Calculated properties

r²SCAN+rVV10 run on Cs2 F5 K2 Rb1 (C2/m) finished: cell volume = 442.6 Å³, number of formula units Z = 2, volume per atom = 22.13 Å³
r2SCAN meta-GGA run on As1 B1 Ga1 P1 (R3m) finished: cell volume V (hexagonal axes) = 203.2 Å³, number of atoms in the cell = 12
r2SCAN meta-GGA run on Au2 Ba8 Si1 (Cm) finished: volume of the conventional unit cell (22 atoms) = 1040 Å³, volume per atom = 47.29 Å³
SevenNet-0+D3(BJ) (machine-learned potential) run on Ac1 O6 S1 Sc1 (P312) finished: unit cell volume (Z = 1) = 116.0 Å³
r2SCAN meta-GGA run on Ba1 C4 Ca1 N4 S4 (C2) finished: unit cell volume = 551.8 Å³, number of atoms in the cell = 28
GGA-PBEsol run on N2 Ti1 W1 (P3m1) finished: unit cell volume (8 atoms) = 93.59 Å³
r2SCAN meta-GGA run on lithium peroxide (Li2O2) (R3m) finished: unit cell volume (hexagonal axes) = 109.3 Å³, number of formula units Z = 3
HISS run on As1 Au1 La1 (I41md) finished: cell volume (12 atoms) = 286.1 Å³